tetragonal LaPt$_{2}$BeSi (#107) by r²SCAN => density 10.75 g/cm³, states at Fermi level 0.457 per eV per atom